r²SCAN run on PbCd2ZnSe4 [No. 1] finished: volume of the conventional unit cell (Z = 2) = 445.9 Å³